r2SCAN meta-GGA predicts that CaPt₄Sn in #216 has a formation energy of -0.64 eV/atom.